Calculated properties

vdW-DF2 run on orthorhombic AlO₄W [Cmmm, no. 65], uniaxial strain ∥ [001]: -4.5% finished: density of states within about 0.2 eV of the Fermi level = 0.222 states/eV per atom, energy relative to the unstrained cell = 23.56 meV/atom, uniaxial stress, positive in tension = -16.31 GPa
r²SCAN shifted to the HSE06 gap run on monoclinic Bi₂F₈Sr [C2/m, no. 12] finished: refractive index at long wavelengths = 1.73, electronic permittivity = 3.01, refractive index at 589 nm = 1.76, birefringence at long wavelengths = 0.033, birefringence at 589 nm = 0.032, Abbe number = 44
HSE run on amorphous ZnSnO3, O vacancy (remark: this method failed its lab check; a learned potential made the glass; only 3 of 6 sites gave a value; often metastable) finished: standard deviation over sites of the transition level above valence band (0/-2) = 0.18 eV
optB88-vdW run on tetragonal TlInSe2 [I4/mcm] finished: calculated least direct gap = 0.71 eV [measured: smallest direct gap 1.36 eV (TlSe type, single crystal, forbidden direct transition fit, optical absorption)]
r²SCAN run on a-Co–Fe–B (40 at.% Co, 26 at.% Fe and 34 at.% B) (remark: a learned potential made the glass) finished: density = 7.57 g/cm³
HSE run on rhombohedral Br₅CuK₄ [R3m, no. 160] finished: energy of formation = -1.5 eV per atom
GGA-PBEsol run on monoclinic Ag₂HgSe₃SiTe [Cm, no. 8] finished: calculated band gap = 0.0 eV
r²SCAN+SOC run on orthorhombic Cs₂MnNiS₄ [Fddd, no. 70] finished: orbital moments (spins along b, Ni) = 0.072 μB, orbital moments (spins along c, Ni) = 0.069 μB
r²SCAN with HSE06 band edges run on α-tellurium dioxide, Nb incorporated on the Te sublattice (remark: further charges may be stable) finished: emission peak if radiative (hole capture at charge -1) = 1.73 eV, emission width at 300 K (hole capture at charge -1) = 0.63 eV
PET-OMAD-S (machine-learned potential) run on orthorhombic Cd₂S₂TeZn [Imm2, no. 44] (remark: without LO-TO splitting) finished: top optical phonon = 277 cm⁻¹
PET-OMat-S (machine-learned potential) run on orthorhombic CoNi₃Pt₂ [Pmmm, no. 47], pressurized to 4 GPa finished: volume = 12 Å³ per atom
rVV10 run on trigonal S₃TeZr₂ [P3m1, no. 156], same cell size and shape as Pt₂S₃Te finished: lowest optical phonon at the zone centre (negative if imaginary) = 68.90 cm⁻¹
HSE run on paraelectric SBT [I4/mmm, no. 139] finished: electronic permittivity = 5.09, refractive index = 2.26, birefringence = 0.094, reflectance below the gap = 0.149, electronic polarisability = 25.9 Å³ per formula unit [measured: SrBi2Ta2O9 (Cmc21): electronic permittivity 5.3, refractive index 2.25 (film, at 1064 nm)]
r²SCAN+rVV10 run on rhombohedral AmI₆NaRb₂ [R3̄m, no. 166] finished: electron density of states mass = 1.6 m_e, effective density of conduction states at 300 K = 5.2e+19 per cm³, distance to the next conduction band of its spin = 3.21 eV, distance to the conduction bottom of the other spin = 2.83 eV, hole mass = 2.2 m_e, hole density of states mass = 4.1 m_e
r²SCAN run on rhombohedral Ga₃Sn₂ [R3̄m, no. 166] finished: states at the Fermi level = 0.45 per eV per atom
r²SCAN+rVV10 run on cuprite Cu₂O (110) with an orthorhombic SrHfO₃ (001) overlayer finished: shortest distance across = 1.79 Å
r²SCAN+rVV10 run on FeSbO4 [Cmmm] finished: volume = 11 Å³ per atom
r²SCAN+rVV10 run on hexagonal ZrNi₃ (0001) with a bcc Nb (111) overlayer finished: work of separation = 3.72 J/m², shortest distance across = 2.47 Å, contact potential = -0.95 eV
WC run on cubic AlMg₂NbO₆ [Fm3̄m, no. 225] finished: calculated band gap = 1.7 eV
r²SCAN+rVV10 run on monoclinic Hg₃S₂Se [Cc, no. 9] finished: reflectance at 589 nm = 28.69 %, refractive index at 589 nm = 3.094, extinction coefficient at 589 nm = 0.772, refractive index at 193 nm = 1.832, extinction coefficient at 193 nm = 1.302
GGA-PBEsol run on cubic Al₁₂W [Im3̄, no. 204], Ti incorporated on the Al sublattice, doped with 8.33% titanium finished: density of states within about 0.4 eV of the Fermi level = 0.503 states/eV per atom
r²SCAN run on Y6Si2TeS3 [C2/m] finished: shear modulus = 50.4 GPa, Young's modulus = 124 GPa, Poisson ratio = 0.23, density = 4.69 g/cm³, hydrostatic bulk modulus = 76.6 GPa, universal anisotropy index = 0.52
r²SCAN+SOC run on trigonal Cd₂Pb₄Se₅Te [P3̄m1, no. 164] finished: volume = 28 Å³ per atom
r²SCAN+rVV10 run on BaSr5Bi4 [C2/m] finished: interband ε2 (0.5 eV) = 1.4, interband ε2 (0.75 eV) = 1.6, interband ε2 (1 eV) = 2.0, interband ε2 (1.25 eV) = 2.3, interband ε2 (1.5 eV) = 3.8, interband ε2 (2 eV) = 7.7